MgWMo2Se6 (#2) (no spin) was studied in r²SCAN+rVV10, where its calculated band gap E_g equals 0.00 eV.
Within r2SCAN, Cr6AlP (#200) is found to have a net magnetization of 0.00 Bohr magnetons per atom.
BaSnO3 (110) (Pm-3m) with a Cu3TaTe4 (100) (P-43m) overlayer, fit 3 was studied in r²SCAN+rVV10 with HSE06 band edges, where its valence-band offset (Cu3TaTe4 minus BaSnO3) equals 2.71 eV and its conduction-band offset (Cu3TaTe4 minus BaSnO3) equals 1.76 eV.
Within r²SCAN+rVV10, SnO2 (110) (P42/mnm) on Cu2CdSnTe4 (101) (I-42m) is found to have an ideal work of separation (W_sep) of 1.09 J m⁻², a minimum distance across the interface d_min of 2.00 angstrom and an interfacial dipole shift of 1.06 eV.
Within r²SCAN+rVV10, C3H5N3O4S (P-1) is found to have a formation energy per atom of -0.46 eV per atom.
Tm replacing Ca in Ca5Si2N6 (#12) (site 4i at 0.09 0 0.71) was studied in r²SCAN with HSE06 band edges (remark: further charges may be stable), where its number of unpaired spins in the +1 charge state (4f electrons not counted) equals 0.00 and its number of unpaired spins in the 0 charge state (4f electrons not counted) equals 1.
the MgHg4S5 (10-11) surface (#156) (outermost layer S, subsurface Hg, S, Hg, Hg, S, S and Mg and, on the other side, outermost layer S, subsurface Hg, S, Hg, Hg, S, S, Hg and Mg) was studied in r²SCAN+rVV10, where its averaged surface energy E_surf equals 0.48 J m⁻² and its mean tensile surface stress τ (in-plane average) equals 0.0 N/m.
Within r²SCAN+rVV10, Pm-3n Nb3Pt(110) on I-42d CuAlS2(110) is found to have a minimum distance across the interface d_min of 2.44 angstrom and an interfacial dipole shift of -1.02 eV.
Within r²SCAN+rVV10, Ge5Te6 (R-3m) is found to have a one-dimensional rms displacement of Ge atoms at 0 K of 0.050 angstrom and a one-dimensional rms displacement of Te atoms at 0 K of 0.040 angstrom.
the a-Al2O3–W3Nb interface was studied in r²SCAN with HSE06 band edges (remark: a learned potential made the glass; doubtful), where its hole injection barrier equals 4.281 eV.
Within r²SCAN+U, Ca2Ta2VO8 (#15) is found to have an elastic stiffness constant C46 of -6.6 GPa.
Within r²SCAN with HSE06 band edges, an As self-interstitial in CaZn2As2 (#164) is found to have a transition level ε(+/0) measured from the VBM of 0.07 eV, a transition level ε(+/0) measured down from the CBM of 1.21 eV, a transition level ε(0/−) measured from the VBM of 0.26 eV and a transition level ε(0/−) measured down from the CBM of 1.02 eV.
Within r²SCAN+rVV10 with HSE06 band edges, the PrH2 (111) (Fm-3m)/Ga7Te10 (01-12) (R32) interface (remark: this method failed a lab check: a barrier's change between two metals on one substrate; 4f levels left out) is found to have an electron injection barrier of 0.53 eV and a hole injection barrier of 0.96 eV.
Fm-3m ScSe(100) on I4/mmm Sr2TiO4(001) was studied in r²SCAN+rVV10, where its minimum distance across the interface d_min equals 1.96 angstrom and its interfacial dipole shift equals 1.88 eV.
Within r²SCAN and r²SCAN+rVV10, SeS2 (selenium disulphide) (#5) is found to have a clamped-ion dielectric permittivity ε(∞) of 6.53, a lattice contribution to the static dielectric constant of 0.32, a real part of the refractive index of 2.56, a birefringence of 0.902, an electronic zero-frequency reflectivity R(0) of 0.191 and an electronic contribution to the polarizability of 11.8 Å³ per formula unit.
Fe3Rh3Pd2 (#71) was studied in r2SCAN, where its ρ × λ (worst axis) equals 17.7 ×10⁻¹⁶ Ω m² and its spin polarisation of the current equals 68 %.
Within HSE06, ZnNiP2O7 (#14) is found to have a calculated band gap E_g of 5.67 eV.
Within PBEsol, Cd3Zn2S5 (Imm2) is found to have a mean atomic volume of 22.3 Å³/atom.
Within HSE06 + SOC, CB electrons in CuZn3InS5 (#1) is found to have a thermoelectric power at 900 K and a carrier density of 1e+18 cm⁻³ of -438 uV/K, a thermoelectric power at 900 K and a carrier density of 1e+19 cm⁻³ of -246 uV/K and a thermoelectric power at 900 K and a carrier density of 1e+20 cm⁻³ of -92 uV/K.
Li4TbHo3Te8 (#166) was studied in r²SCAN+rVV10, where its splitting of the top two valence bands equals 0.00 eV.
BaLa2Si6 (P6/mmm) was studied in r2SCAN, where its average QTAIM atomic volume of Ba equals 24.7 Å3, its average QTAIM atomic volume of La equals 23.6 Å3 and its average QTAIM atomic volume of Si equals 22.2 Å3.
LiTi2Ir3 (P4/mmm) was studied in vdW-DF (remark: doubtful: it includes the strain energy of another functional's geometry), where its formation energy per atom equals -0.81 eV per atom.
WPd4Ag (#47) was studied in r2SCAN, where its number of electrons in occupied 5d states per W atom equals 4.7, its W 5d-band center vs. E_F (occupied states) equals -3.09 eV, its number of electrons in occupied 4d states per Pd atom equals 9.3, its Pd 4d-band center vs. E_F (occupied states) equals -3.07 eV, its number of electrons in occupied 4d states per Ag atom equals 9.8 and its Ag 4d-band center vs. E_F (occupied states) equals -4.50 eV.
MoCu2 (#15) was studied in MACE-MPA-0 (machine-learned potential), where its formation energy per atom equals 0.29 eV per atom.
Pb2Zn2Se3Te (#160) (on the lattice of Cd2Zn2Se3Te) was studied in r2SCAN, where its calculated band gap E_g equals 0.73 eV.
LiTiO(PO4) (Pnma) was studied in r²SCAN shifted to the HSE06 gap, where its direct-transition absorption onset at α = 1 × 10⁴ cm⁻¹ equals 5.18 eV, its calculated onset energy in excess of the band gap E_g equals 0.10 eV, its direct-transition absorption onset at α = 10 × 10⁴ cm⁻¹ equals 5.51 eV, its direct absorption coefficient at 589 nm equals 0.00 per μm and its ideal solar cell efficiency for a 0.5 μm thick absorber with direct absorption only equals 0.0 %.
NiPd5Te (#123) was studied in r2SCAN, where its log-log slope of magnetic moment versus volume equals 0.76 and its bulk modulus B equals 147 GPa.
Li4Gd3Si4 (Immm) was studied in r2SCAN, where its number of electrons in occupied 5d states per Gd atom equals 2.2, its Gd 5d-band center vs. E_F (occupied states) equals -1.91 eV, its number of electrons in occupied 4f states per Gd atom equals 7.0, its Gd 4f-band center vs. E_F (occupied states) equals -5.11 eV, its number of electrons in occupied 3p states per Si atom equals 3.3 and its Si 3p-band center vs. E_F (occupied states) equals -1.69 eV.
Within r2SCAN, YBiCu2O2S2 (#99) is found to have a powder d_eff of 42.8 pm/V, a maximum second-order NLO coefficient d for co-polarized fundamental and SH waves of 45.9 pm/V and a Miller δ of 0.106 pm/V.
Within HSE06, Ge2Te3 (P1) is found to have a calculated band gap E_g of 1.73 eV.
Within r2SCAN, ScCo2RuC (P4/mmm) (remark: metallic, and in good metals electrons carry most of the heat) is found to have a K/G of 1.85, a longitudinal sound velocity v_L of 6.74 km/s, a transverse sound velocity of 3.78 km/s, an average sound speed v_avg of 4.20 km/s, a Debye temperature T_D of 549 K and a κ_L,min of 1.5 W/mK.
Within r2SCAN, Hf2MnRu (Fm-3m) is found to have a magnetic moment on the hafnium atom of -0.14 Bohr magnetons.